C12H12CuN2O6 [Cc] | r2SCAN+rVV10 shifted to the HSE06 gap | refractive index at long wavelengths 1.67 | electronic permittivity 2.80 | refractive index at 589 nm 1.70 | birefringence at long wavelengths 0.074 | birefringence at 589 nm 0.081 | Abbe number 36